Simulation summary

DFT-HSE06 run on scheelite-type europium(II) tungstate finished: conventional cell volume (Z = 4) = 355.4 Å³
DFT-r2SCAN run on Cd2WVN4 in P-6m2 finished: conventional cell volume = 89.08 Å³, number of formula units Z = 1
r²SCAN+rVV10 run on cesium ruthenate in Pnma finished: conventional cell volume = 609.8 Å³, number of formula units Z = 4
DFT-r2SCAN run on Li2KICl2 in I-42m finished: conventional cell volume = 643.6 Å³, number of atoms in the cell = 24
DFT-PBE run on galena (PbS) in Fm-3m finished: conventional cell volume (8 atoms) = 216.1 Å³
r²SCAN+U run on SrAcFeReO6 in P4/mmm finished: conventional cell volume (Z = 2) = 254.6 Å³
MACE-MPA-0 (machine-learned potential) run on α-bismuth finished: conventional cell volume (hexagonal axes, 6 atoms) = 221.8 Å³
Hartree-Fock run on BaAg2O2 in I41/amd finished: conventional cell volume = 413.9 Å³, number of formula units Z = 4, volume per atom = 20.69 Å³